Within HSE06, IrP₂O₇ (P-1) is found to have a calculated band gap of 1.79 eV.
Within r²SCAN+rVV10, SnF₂ (Pbcn) (nonmagnetic calculation) is found to have a calculated band gap of 3.21 eV.
NiPd₃ (Pnnm) was studied in HSE06, where its calculated band gap equals 0.00 eV.
ScTi₂N (Cmmm) was studied in r2SCAN, where its calculated band gap equals 0.00 eV.
ilmenite-type LiAsO₃ was studied in GW (G0W0@r²SCAN), where its calculated band gap equals 6.70 eV.
Al₂Si₂O₇ (C2/c) was studied in HSE06, where its calculated band gap equals 7.17 eV.
Co₆Ni₈CuGa (I4/mmm) was studied in r2SCAN, where its calculated band gap equals 0.00 eV.
Within HSE06, Cs₂BeSnTe₄ (Fddd) is found to have a calculated band gap of 1.81 eV.
Zr₅SbP₂ (I4/mcm) was studied in r2SCAN, where its calculated band gap equals 0.00 eV.
Li2ZnSiTe2Se2 (Pc) was studied in HSE06, where its calculated band gap equals 2.44 eV.
Ca4Rh5P5 (Cmcm) was studied in r²SCAN+rVV10, where its calculated band gap equals 0.00 eV.
sphalerite ZnSe (-0.5% uniaxial deformation along [110]) was studied in HSE06, where its calculated band gap equals 2.42 eV. In the lab, unstrained ZnSe (F-43m) shows a band gap of 2.58 eV (298 K, direct).
wurtzite MgSe was studied in G0W0 with spin-orbit coupling, where its calculated band gap equals 4.46 eV. Experimentally, MgSe (zincblende, F-43m) has a band gap of 4.0 eV.
Within PBEsol, Zr₃Pd₂Ni₂Bi₂Sb₂ (Pm) is found to have a calculated band gap of 0.00 eV.
Within GW (G0W0@PBEsol), BaLaNO (Pca2₁) is found to have a calculated band gap of 1.57 eV.
TlMnO₃ (C2/c) was studied in r²SCAN+U, where its calculated band gap equals 0.32 eV.